DFT results

DFT (PBEsol) run on rhombohedral SnN3 (R-3m, #166) finished: volumetric mass density = 6.107 g/cc, mean nearest-neighbour distance = 1.673 Å, cell parameter a = 6.428 Å, lattice constant c = 7.328 Å, mean N-site bond distance (CN = 2) = 1.439 Å
r2SCAN+U run on tetragonal CsK2MnO4 (I-42m, #121) finished: site magnetic moment (max.) = 1.57 Bohr magnetons, magnetic polarization J = 0.00 T, energy of the lowest non-ferromagnetic order relative to the ferromagnetic state = -1 meV per magnetic atom
DFT (PBEsol) run on trigonal RuCoNi (P3m1, #156), Au incorporated on the Ru sublattice, 11.1% Au finished: DOS within ~0.4 eV of E_F = 1.442 states/eV per atom, spin polarization ratio near the Fermi energy = -24.65 %, net spin magnetisation per cell = 20.05 Bohr magnetons, largest single-site spin moment (m_max) = 1.649 Bohr magnetons
r2SCAN+rVV10 run on BaPbF4 (P4/nmm) finished: exfoliation energy per unit area = 20.4 meV/Å^2
DFT (PBEsol) run on tetragonal NaLi2P2 (I4/mmm, #139) finished: Allen–Dynes logarithmic average frequency = 20.8 meV, twice the first moment of the Eliashberg function α²F(ω) = 232 meV²
r2SCAN+rVV10 run on hexagonal KNbSe2 (P-6m2, #187) finished: ε_s = 13
r2SCAN+rVV10 run on Na2PdBr5 (P-1) finished: volumetric mass density = 4.11 g/cc, decomposition energy (negative if stable) = 26 meV per atom, cohesive energy of the solid = 2.82 eV atom⁻¹
DFT (PBEsol) run on L10 PdAg finished: volume = 16 Å³ per atom
PBE+D3(BJ) run on trigonal ZrMo2O8 (P-3m1, #164), +1.5% biaxial strain in the (0001) plane finished: ε_s = 14
r2SCAN, against HSE06's band edges run on monoclinic AlWN3 (Cc, #9), H at an interstitial site finished: donor ionization energy = 0.97 eV, deepest defect energy level (above the VBM or below the CBM, whichever is closer) = 0.97 eV
hybrid DFT (HSE06) run on tetragonal SrCaTi2O6 (100) surface (I-42m, #121), 5.4 Å film finished: calculated smallest direct gap = 4.935 eV
DFT (r2SCAN) run on BiSnSbO6 (P312) finished: volumetric mass density = 7.34 g/cc, cohesive energy of the solid = 4.40 eV atom⁻¹
hybrid DFT (HSE06) run on orthorhombic inverse perovskite Ca3GeO (Pnma, #62) finished: formation energy from the elements = -1.6 eV atom⁻¹
SevenNet-l3i5 (machine-learned potential) run on FeCoB2 (P21/m) finished: bulk modulus B_0 = 259 GPa
hybrid DFT (HSE06) run on orthorhombic HfSiTe4 (Cmc2_1, #36) finished: calculated E_gap = 0.8 eV
hybrid DFT (HSE06) run on cubic Lu3InN4 (Pm-3m, #221) finished: calculated smallest valence-to-conduction band separation at the same k-point = 0.75 eV
PBE+D3(BJ) run on rhombohedral Sc2SeTe2 (R3m, #160), 2D sheet, 1 layer finished: cleavage energy = 0.4 J/m2
DFT (r2SCAN) run on Si: the Si(001) surface with 1 As, 1 P, 1 Si and 2 H added, structure e21d1c finished: energy change from the start = -3.48 eV
PBE+D3(BJ) run on monoclinic CuAu (010) surface (C2/m, #12), 13.7 Å film finished: work function Φ = 4.7 eV
DFT (PBEsol) run on Na (Im-3m), at 4 GPa finished: bulk modulus B_0 = 21 GPa [lab value: Na (bcc, Im-3m) at ambient pressure: bulk modulus 6.4 GPa]
hybrid DFT (HSE06) run on LiCrVTe3 (R-3) finished: electronic band gap at the HSE06 level = 0.42 eV
r2SCAN+U+rVV10 run on triclinic ScTi8Cl18 (P1, #1) finished: volumetric mass density = 2.87 g/cc, decomposition energy (negative if stable) = 18 meV per atom
PBE+U run on orthorhombic Cs2CrCl4 (Cmce, #64) (remark: the magnetic order is undecided) finished: total magnetic moment per atom = 0.6 Bohr magnetons per atom
G0W0 with the Bethe-Salpeter equation (from r2SCAN) run on RbH2SBr (Pmma) finished: calculated optical energy gap from BSE on top of G0W0 = 5.88 eV, lowest direct exciton energy (G0W0+BSE) = 5.88 eV, calculated E_b of the optical-gap exciton = 1.14 eV